First-principles data

In4AlN5 (space group R3m) by HISS -> calculated electronic band gap 1.8 eV
K3Tl2CaO6 (space group C2/m) by r2SCAN -> effective DOS Nv (T = 300 K) 3.9e+20 cm^-3, energy offset ΔE to the next same-spin valence band 0.00 eV, absolute VBM↑–VBM↓ separation 0.28 eV
Y2AgAl (space group P4/mmm) by r2SCAN -> volume per atom 24 Å3/atom
Au2Ag (space group I4/mmm) by r2SCAN -> product of resistivity and electron mean free path in the ab plane 10.22 10⁻¹⁶ Ω m², product of resistivity and electron mean free path along the c direction 8.970 10⁻¹⁶ Ω m²
BiRuTaO7 (space group P1) by r2SCAN+rVV10 (remark: the magnetic order is undecided) -> maximum magnetic moment on an individual atom 1.24 μB, saturation magnetization 0.03 T, spin polarization ratio at the Fermi energy (absolute value) 59 %
ZnZr4N2S (space group P-6m2) by r2SCAN -> ratio of absorption cross-section to particle volume for a small sphere suspended in water at wavelengths of 400 to 700 nm 18 μm²/μm³, ratio of absorption cross-section to particle volume for a small sphere suspended in water at wavelengths of 700 to 1350 nm 4.6 μm²/μm³
half-Heusler LiInSn, holes by r2SCAN with spin–orbit coupling (remark: The undoped crystal's own electrons and holes change the coefficient by 10 μV/K or more up to 10²⁰ per cm³ at 300 K, up to 10²⁰ at 600 K and up to 10²⁰ at 900 K, and the second set's often at heavier doping and lower temperature too. Those values, of which some even have their sign reversed, hang on the overlap, and on giving electrons and holes the same relaxation time. r2SCAN can close a real gap. HSE06 gives these bands no gap) -> maximum PF/τ at 300 K 5.3 ×10¹⁰ W/(m K² s), maximum PF/τ at 600 K 18 ×10¹⁰ W/(m K² s), maximum PF/τ at 900 K 37 ×10¹⁰ W/(m K² s)
strontium niobium oxynitride (space group I4/mcm) by r2SCAN -> electron density-of-states effective mass 1.1 mₑ, effective density of states at the conduction band edge at 300 K 3.1e+19 cm^-3, spacing of the two lowest CBs 0.08 eV, effective mass (holes) 0.39 mₑ, hole density-of-states effective mass 0.86 mₑ, effective DOS Nv (T = 300 K) 2e+19 cm^-3
Ru2Si (space group Pnma) by HSE06 -> density of states within about 0.4 eV of the Fermi energy 0.523 states/eV per atom
NaPt2S3 (space group R-3m) by HSE06 -> volume per atom 21 Å3/atom
amorphous Ni84P16 by r2SCAN (remark: a learned potential made the glass) -> harmonic specific heat at 100 K 0.242 J/(g K), harmonic specific heat at 150 K 0.328 J/(g K), harmonic specific heat at 200 K 0.375 J/(g K), harmonic specific heat at 250 K 0.401 J/(g K), harmonic specific heat at 300 K 0.417 J/(g K), harmonic specific heat at 400 K 0.435 J/(g K)
K4CrNp3S8 (space group R-3m) by r2SCAN+rVV10 -> shortest Cr–S bond length 2.62 Å, shortest Np–S bond length 2.79 Å, shortest K–S bond length 3.12 Å
YPtAl6 (space group P4/mmm) by r2SCAN -> C11 171 GPa, C12 48.3 GPa, C13 74.9 GPa, C33 151 GPa, C44 63.0 GPa, C66 46.9 GPa
LiBaInCl6 (space group P312), neutral O in an interstitial position, 27-atom supercell by DD-PBE0 -> calculated maximum bandgap in the neighbourhood of the Fermi energy 6.337 eV, calculated electronic gap between occupied and empty levels 6.337 eV
melt-quenched amorphous 89Ta2O5·11La2O3 by r2SCAN+rVV10 (remark: a learned potential made the glass) -> harmonic specific heat at 500 K 0.347 J/(g K), harmonic specific heat at 600 K 0.360 J/(g K)
Li2NiO2 (space group Immm), holes by HSE06 with spin–orbit coupling -> thermoelectric power at 300 K and a carrier density of 1e+18 cm⁻³ 727 uV/K, thermoelectric power at 300 K and a carrier density of 1e+19 cm⁻³ 528 uV/K, thermoelectric power at 300 K and a carrier density of 1e+20 cm⁻³ 333 uV/K, thermoelectric power at 300 K and a carrier density of 1e+21 cm⁻³ 160 uV/K